First-principles data

Task: estimate the PET-OMAD-S (machine-learned potential) result for SrAgIn (No. 189).
Answer: conventional cell volume (Z = 3) 235.2 Å³

Q: What does RPBE give for CeRu2Si2 (I4/mmm)?
A: The conventional cell volume is 174.2 Å³ and the number of atoms in the cell is 10.

Q: What does DFT-r2SCAN give for YScGeSe (No. 160)?
A: The conventional cell volume (hexagonal axes) is 275.9 Å³ and the number of atoms in the cell is 12.

Task: estimate the SevenNet-0 (machine-learned potential) result for Sr$_3$PbSe$_4$ (No. 123).
Answer: conventional cell volume 248.3 Å³ and number of atoms in the cell 8

Q: What does r2SCAN+rVV10 give for PbPdO2 (Imma)?
A: The conventional cell volume (16 atoms) is 238.9 Å³.

Q: What does DFT-r2SCAN give for Pd5AgAu3In (C2/m)?
A: The conventional cell volume is 653.2 Å³, the number of atoms in the cell is 40 and the volume per atom is 16.33 Å³.

Task: estimate the DFT-r2SCAN result for Mo$_2$PtNi (No. 25).
Answer: conventional cell volume (Z = 1) 56.55 Å³ and volume per atom 14.14 Å³

Q: What does DFT-HSE06 give for WNi (Pmma)?
A: The conventional cell volume is 51.88 Å³, the number of atoms in the cell is 4 and the volume per atom is 12.97 Å³.

Q: What does DFT-HSE06 give for HfRuGa$_2$ (No. 63)?
A: The conventional cell volume (16 atoms) is 261.1 Å³.

Task: estimate the DFT-PBEsol result for zinc-blende cadmium sulphide.
Answer: conventional cell volume (Z = 4) 197.6 Å³

Task: estimate the DFT-r2SCAN result for Ba$_4$Au$_2$SbP (No. 10).
Answer: conventional cell volume (8 atoms) 312.1 Å³

Task: estimate the MACE-MPA-0 (machine-learned potential) result for SnCdSSe (No. 10).
Answer: conventional cell volume (8 atoms) 195.7 Å³

Task: estimate the SevenNet-0 (machine-learned potential) result for Nb$_2$Mo$_2$CN$_3$ (No. 10).
Answer: conventional cell volume (8 atoms) 86.09 Å³

Q: What does PET-OMAD-S (machine-learned potential) give for InBiTe (No. 156)?
A: The conventional cell volume (Z = 4) is 367.1 Å³.

Q: What does DFT-PBEsol give for YGa$_5$N$_6$ (No. 10)?
A: The conventional cell volume is 123.3 Å³ and the number of atoms in the cell is 12.

Task: estimate the r2SCANh result for Ca7PbTi16O40 (Fmm2).
Answer: conventional cell volume (256 atoms) 3290 Å³